DFT results

compound; symmetry; method; D(EF) with spin-orbit interaction [per eV per atom]
PdRuHf2; Fm-3m, cubic; DFT (r2SCAN); 0.73